Computed values

## Ag7Hf6F31 (R-3, #148)
r²SCAN results
distance to the next valence band: 0.00 eV

## Zr3Ni4Si2 (P-62m), (10-10) surface, 21.8 Å film
r²SCAN results
work function: 3.8 eV